Simulation summary

- Ge1 Se4 Sr3 (Pmm2, #25): r²SCAN+rVV10 energy above the convex hull 69 meV atom⁻¹, cohesive energy E$_{c}$ 4.38 eV atom⁻¹, crystal density 4.66 g/cm³
- potassium cerium zinc telluride (KCeZnTe$_{3}$) (Cmcm, #63): r²SCAN+rVV10 shifted to the HSE06 gap n$_{∞}$ 2.40, high-frequency dielectric constant 5.78, index of refraction at 589 nm 2.56, birefringence Δn at long wavelengths 0.118, birefringence Δn at 589 nm 0.154, direct absorption onset at α = 1 μm⁻¹ 2.99 eV
- KAlSeTe (Cc): LAK (remark: doubtful: it includes the strain energy of another functional's geometry) energy relative to the ordered I212121 structure -14.84 meV atom⁻¹
- BaY(PO4)2 (C2/m): r²SCAN electric field gradient (EFG) V$_{zz}$ at barium nuclei 12.9 ×10²¹ V/m², (V$_{xx}$ − V$_{yy}$)/V$_{zz}$ at the Ba site 0.37, Ba NQCC (absolute value) 73.8 MHz, highest zero-field quadrupole resonance frequency of the Ba nuclei 37.7 MHz, electric field gradient (EFG) V$_{zz}$ at yttrium nuclei -6.64 ×10²¹ V/m², (V$_{xx}$ − V$_{yy}$)/V$_{zz}$ at the Y site 0.40
- Al3 Nb2 Ta1 Ti3 W3 (Imm2, #44), (001) biaxial strain, ε$_{∥}$ = +2%, ε$_{⊥}$ = 0: r²SCAN lowest ω$_{opt}$(Γ) (< 0 if imaginary) 77.65 cm-1
- LaYFe$_{4}$ intermetallic (F$\bar{4}$3m, #216): r²SCAN Fe–Fe nearest-neighbor distance 2.63 angstrom, shortest La–Fe bond length 3.09 angstrom, shortest Y–Fe bond length 3.09 angstrom
- 4BS (Pb$_{5}$O$_{4}$(SO$_{4}$)), substitutional fluorine on the oxygen site, 4e site, x = 0.14, y = 0.67, z = 0.21, in the growth limit that most favours the defect: r²SCAN with HSE06 band edges formation energy (E$_{F}$ = E$_{g}$/2) -0.16 eV
- Hf$_{3}$Ni$_{3}$Bi$_{4}$ intermetallic (I$\bar{4}$3d, #220): r²SCAN shear modulus 56.7 GPa, Young's modulus (Y) 147 GPa, Poisson's ratio ν 0.29, crystal density 12.9 g/cm³, bulk modulus 118 GPa, universal anisotropic index 0.10